Simulation summary

1. Br₆In₂KSc in #146, R3 ordered phase, 80% dissimilar pairs: HSE (remark: doubtful: a label or description may not fit the structure that was computed) E_rel (reference: R3 ordering, 100% unlike pairs) 0.623 meV/atom